DFT results

With PBE0, we obtain for ordered Mg₀.₂₅Cd₀.₂₅Zn₀.₅Te (P-4m2) a theoretical Eg (direct) of 2.784 eV.